- Sc2As2STe5 (R3m, #160): r2SCAN+rVV10 lowest optical phonon at the zone centre (negative if imaginary) 21.27 cm⁻¹
- In2GaAlP4 (P3m1, #156), at a pressure of 6 GPa: r2SCAN meta-GGA lowest optical phonon at the zone centre (negative if imaginary) 42.63 cm⁻¹
- Ca4AsBiO (I4mm, #107): DFT (PBEsol) lowest optical phonon at the zone centre (negative if imaginary) 73.67 cm⁻¹
- Au2In2SnSb (R3m, #160): PET-OMat-S (machine-learned potential) lowest optical phonon at the zone centre (negative if imaginary) 18.08 cm⁻¹
- Ar (Pm-3n, #223), at a pressure of 6 GPa: r2SCAN+D3(BJ) (remark: doubtful: two programs disagree under rVV10) lowest optical phonon at the zone centre (negative if imaginary) 61.77 cm⁻¹
- Ti2FeIr2PdAl2 (P-4m2, #115), biaxially strained by -1% in the (001) plane: r2SCAN meta-GGA lowest optical phonon at the zone centre (negative if imaginary) 110.9 cm⁻¹
- Ga5N3As2 (R3m), on the lattice of Ga5N3P2: PET-OMat-S (machine-learned potential) lowest optical phonon at the zone centre (negative if imaginary) 46.21 cm⁻¹
- Cu2HgZrSe2Te2 (Fmm2, #42), biaxially strained by +2% in the (100) plane: PET-OMat-S (machine-learned potential) lowest optical phonon at the zone centre (negative if imaginary) 28.49 cm⁻¹
- Sr3InO (Pm-3m): r2SCAN meta-GGA lowest optical phonon at the zone centre (negative if imaginary) 86.35 cm⁻¹, electron-phonon coupling constant λ 0.438, electrons' mean free path at 300 K 4.345 nm
- Cu2InGaO4 (Pnnm): PET-MAD-S 1.6+D3(BJ) (machine-learned potential) lowest optical phonon at the zone centre (negative if imaginary) 43.15 cm⁻¹, mean lattice thermal conductivity at 300 K 8.974 W/(m K), mean lattice thermal conductivity at 300 K with a single isotope of each element 9.051 W/(m K)
- HfAuCuZn (F-43m, #216): DFT (PBEsol) lowest optical phonon at the zone centre (negative if imaginary) 109.0 cm⁻¹
- IrPt2Cu3 (Pmmm, #47): r2SCAN meta-GGA lowest optical phonon at the zone centre (negative if imaginary) 75.32 cm⁻¹
- Mg2Hg2S3Se (R3m), -2% biaxial strain in the (11-20) plane: HSE06 hybrid DFT lowest optical phonon at the zone centre (negative if imaginary) 21.70 cm⁻¹
- Mg2AuNi (P4/mmm, #123): DFT-LDA lowest optical phonon at the zone centre (negative if imaginary) 87.84 cm⁻¹
- Cu2NiSiS3Te (Cm): PET-OMat-S (machine-learned potential) lowest optical phonon at the zone centre (negative if imaginary) 60.84 cm⁻¹
- ScZr4N5 (I4/m, #87): DFT (PBEsol) lowest optical phonon at the zone centre (negative if imaginary) 181.3 cm⁻¹